Calculated properties

According to r²SCAN, Ga2VNb2 (P4/mbm) has a free-carrier plasma energy without interband screening of 3.15 eV, a minimum Drude plasma frequency over polarization directions of 2.73 eV, a lowest plasmon excitation energy of 6.54 eV, a total solar absorptance of an opaque surface of 45 %, a luminous transmittance T_lum for a 10 nm thin film of 23 % and a width of the hyperbolic region of 0.00 eV.
At the r²SCAN level, Cu3Y2 (Cmcm) shows a free-carrier plasma energy without interband screening of 3.86 eV, a minimum Drude plasma frequency over polarization directions of 3.01 eV, a lowest plasmon excitation energy of 12.64 eV, a −ε′/ε″ (633 nm) of 1.3, a total solar absorptance of an opaque surface of 31 % and a luminous transmittance T_lum for a 10 nm thin film of 44 %.